First-principles data

Within DFT-HSE06, CaNiTi(PO4)3 (R3c) is found to have a highest Ni on-site moment magnitude within atom-centered spheres of 1.36 Bohr magnetons. Within DFT-HSE06, orthorhombic BaNiF5 (P2_12_12_1, no. 19) is found to have a highest Ni on-site moment magnitude within atom-centered spheres of 0.87 Bohr magnetons. Within DFT-HSE06, Sr3Fe2TiO9 (P4/mmm) is found to have a highest Fe on-site moment magnitude within atom-centered spheres of 3.53 Bohr magnetons. orthorhombic Rb2FeSnBr6 (Immm, no. 71) was studied in DFT-HSE06, where its highest Fe on-site moment magnitude within atom-centered spheres equals 3.60 Bohr magnetons.